At the r2SCAN+U level, CrVO4-type TiPO4 shows a Weiss temperature θW of -105 K. At the DFT-r2SCAN level, Rb2TiHF7 (P21/m) shows a number of 4p electrons per rubidium atom in filled states of 6.0, a centre of gravity of the occupied Rb 4p states with respect to the top of the valence band of -6.09 eV, a number of 3d electrons per titanium atom in filled states of 1.7, a centre of gravity of the occupied Ti 3d states with respect to the top of the valence band of -2.25 eV, a number of 1s electrons per hydrogen atom in filled states of 0.3 and a centre of gravity of the occupied H 1s states with respect to the top of the valence band of -4.83 eV.